Simulation summary

At the AMSET without the carriers' screening of phonons (r²SCAN's bands fitted to HSE06's, with spin-orbit coupling) level, Ga2Te5 in #14 shows an AMSET-predicted Seebeck coefficient α at nh = 10¹⁹ cm⁻³ and T = 600 K of 492 μV/K, a Fröhlich scattering rate for holes in the pristine material at 600 K of 163.7 per ps and a POP share of the total hole scattering rate at 600 K (pure crystal) of 75 %.